Computed values

## calcium antimonide (Ca$_5$Sb$_3$) (space group P6$_3$/mcm), (10$\bar{1}$1) slab, top layer half a plane of Ca, then Sb
r²SCAN+rVV10 results
tensile surface stress averaged over directions: 0.1 N/m

## scandium chloride (Sc$_7$Cl$_{12}$) (space group R3)
r²SCAN results
nearest neighbours (Sc–Cl): 2.52 Å

## Co$_2$Rh intermetallic (space group Pnma)
r²SCAN results
bulk modulus: 231 GPa

## Hf$_2$OCl$_5$ (space group I4/mmm), biaxially strained by +2% in the (001) plane
PET-OMat-S (machine-learned potential) results
energy relative to the unstrained cell: 9.081 meV/atom
mean in-plane stress, positive in tension: 2.468 GPa

## magnesium tungsten oxide (MgWO$_4$) (space group C2/c)
r²SCAN results
cohesive energy with spin-orbit coupling: 6.00 eV/atom

## Hf$_2$Zn$_3$ intermetallic (space group Cmcm), (100) slab
r²SCAN results
work function: 3.72 eV

## potassium magnesium hydride (K$_2$MgH$_4$) (space group I4/mmm)
r²SCAN results
bulk modulus: 24 GPa

## Fm-3m Ag(100) on P4/nmm TaMoN(001)
r²SCAN+rVV10 results
work of separation: 1.49 J/m²
shortest distance across: 2.42 Å
contact potential: 1.57 eV

## Cd$_3$In$_2$Si$_2$P$_4$S$_4$ (space group P$\bar{4}$)
Meep, on r²SCAN with the gap of HSE06 results
efficiency of a flat lens's zone at 633 nm: 78 %

## ScPd$_3$(100)/NaTmS$_2$(10$\bar{1}$4)
r²SCAN+rVV10 results
shortest distance across: 2.57 Å
interface dipole: 0.78 eV

## Zr$_3$Pd$_3$Zn$_2$Al intermetallic (space group Amm2)
r²SCAN results
volume: 17.4 Å³ per atom

## yttrium ruthenium oxide (Y$_2$RuO$_7$) (space group Cm)
r²SCAN+rVV10 results
remark: the magnetic order is undecided
net moment: 0.00 μB per atom

## CaTi$_2$In$_2$Ga$_2$ intermetallic (space group Imm2)
GGA-PBEsol results
longitudinal speed of sound in a polycrystal: 4.847 km/s
transverse speed of sound in a polycrystal: 2.768 km/s
elastic Debye temperature: 340.6 K

## CoCu3Sn6 (space group P21/c), (001) surface, 13.7 Å film
HSE06 results
computed band gap: 0.00 eV

## Ac2CdOsO8 (space group P-1)
HSE06 results
computed band gap: 1.85 eV

## actinium plutonium hydride (Ac$_2$PuH$_8$) (space group Immm)
r²SCAN results
field gradient Vzz (Ac): -5.65 ×10²¹ V/m²
field gradient's asymmetry (Ac): 0.15

## type-II clathrate Ge, (110) slab, top layer 2 Ge, then 3 Ge
r²SCAN results
filled surface states above valence top: 0.21 eV
empty surface states below conduction bottom: 0.19 eV
tensile surface stress averaged over directions: -0.2 N/m

## Pt2CuAl (space group P4/mmm), Cd substituting for Cu, 1 in 8
GGA-PBEsol results
density of states within about 0.4 eV of the Fermi level: 0.202 states/eV per atom

## dysprosium lutetium lead boride (Dy$_2$LuPbB) (space group P4/mmm), (101) slab
r²SCAN results
surface energy: 1.38 J/m²

## KBr(100)/TiO$_2$(100) (P4$_2$/mnm)
r²SCAN+rVV10 results
work of separation: 0.374 J/m²
shortest distance across: 2.65 Å
interface dipole: -0.530 eV

## Ba3In2F12 (space group P4/mbm)
r²SCAN results
net moment: 0.00 μB per atom

## calcium copper fluoride (CaCu$_2$F$_8$) (space group I422)
r²SCAN results
volume: 13.2 Å³ per atom

## MnFe11Pt2Pd2 (space group Amm2), neutral Mn-on-Pd antisite, 32-atom cell
r²SCAN results
density of states within about 0.4 eV of the Fermi level: 0.749 states/eV per atom
spin polarisation near the Fermi level: -63.52 %
net spin moment of the cell: 76.7 μB
largest spin moment on one atom: 3.727 μB

## C8H14Cl5InN6O3 (space group P-1)
r²SCAN+rVV10 results
nearest neighbours (O–H): 0.98 Å
nearest neighbours (N–H): 1.02 Å
nearest neighbours (C–H): 1.08 Å
nearest neighbours (C–O): 1.22 Å
nearest neighbours (C–N): 1.32 Å
nearest neighbours (H–Cl): 2.15 Å

## Cd$_3$Sn$_2$SSe$_4$ (space group R3m)
r²SCAN results
mean electron mass: 0.59 electron masses

## barium ruthenium oxide (BaRu$_3$O$_{12}$) (space group R3c)
r²SCAN results
field gradient Vzz (Ba): -7.14 ×10²¹ V/m²
field gradient's asymmetry (Ba): 0.00
quadrupole coupling size (Ba): 40.8 MHz
highest NQR line (Ba): 20.4 MHz
field gradient Vzz (Ru): -10.3 ×10²¹ V/m²
field gradient's asymmetry (Ru): 0.47

## NbPtSi/6H-SiC(000$\bar{1}$)
r²SCAN with HSE06 band edges results
remark: this method failed its lab check
electron barrier: 0.86 eV
hole barrier: 2.05 eV

## KTaO3–SrGe0.75Zr0.25O3 heterointerface on SrGe0.75Zr0.25O3(001)
a dielectric-dependent hybrid with spin–orbit coupling results
hole barrier from the first layer into the second: -0.175 eV
computed first layer's gap: 3.871 eV
computed second layer's gap: 4.784 eV

## Ta$_2$Ir$_2$Au intermetallic (space group P4/mbm)
r²SCAN results
states at the Fermi level: 0.55 per eV per atom

## scandium nickel germanide (Sc$_2$NiGe$_2$) (space group C2/m)
r²SCAN results
bulk modulus: 115 GPa

## Sc$_4$AuC$_2$Sb (space group P$\bar{6}$m2)
r²SCAN results
permittivity at 633 nm (ε1): 8.4
permittivity at 633 nm (ε2): 15

## ErRu2Ge2 (space group I4/mmm)
r²SCAN results
rms displacement along one axis at 0 K (Er): 0.038 Å
rms displacement along one axis at 0 K (Ru): 0.034 Å
rms displacement along one axis at 0 K (Ge): 0.037 Å